| Formula | Method | Conventional cell volume [Å³] | Number of atoms in the cell | Volume per atom [Å³] |
|---|---|---|---|---|
| Heusler FeCo2Ge | HISS | 185.2 | 16 | 11.57 |